Computed values

crystal & symmetry & system & theory & result & lab value \\
\hline
Y3RuCu2 & P4/mmm & - & r2SCAN meta-GGA & unscreened Drude plasma frequency ħω_p 4.69 eV; lowest plasmon energy 11.92 eV; Q_LSP (−ε′/ε″) at 633 nm 0.13; solar absorptance of an opaque sample 42 %; luminous transmittance T_lum for a 10 nm thin film 32 %; hyperbolic bandwidth 0.00 eV & - \\
AuPt3Ba8 & R-3m & - & r²SCAN+rVV10 & Ba-5d N(EF) per eV per Ba atom 0.69; Pt-5d N(EF) per eV per Pt atom 0.042; Au-5d N(EF) per eV per Au atom 0.017 & - \\
RhPd6Ag & P4/mmm & - & r2SCAN meta-GGA & optical dielectric constant (real part, 633 nm) -17; imaginary part of the dielectric constant at a wavelength of 633 nm 22 & - \\
Rh3TaTi2 & P2/m & - & r2SCAN meta-GGA & resistivity–mean free path product along the worst axis 17.5 ×10⁻¹⁶ Ω m² & - \\
C10H13NaO9 & P-1 & - & r²SCAN+rVV10 & B/G 2.76; longitudinal sound velocity 3.83 km s⁻¹; sound velocity vT (shear mode) 1.89 km s⁻¹; average acoustic velocity 2.12 km s⁻¹; θD 307 K; κL,min 1.0 W m-1 K-1 & - \\
fcc argon & - & - & HSE06+BSE & binding energy Eb of the lowest-energy direct exciton 2.482 eV; lowest bright exciton energy 7.708 eV; index of refraction n at a wavelength of 589 nm accounting for electron-hole attraction 1.393 & exciton binding energy = 2.1 eV (solid, single crystal, n=1 Frenkel exciton), refractive index = 1.29 (solid, 20 K) \\
In4AuS3(100) surface & Pmmn & In4AuS3-terminated, with In4AuS3 beneath & r²SCAN+rVV10 & isotropic surface stress f (tensile positive) 0.5 N/m & - \\
VAl2Br8 & C2/c & - & HSE06 hybrid DFT & maximum absolute site-projected moment within V spheres 2.59 μ_B & - \\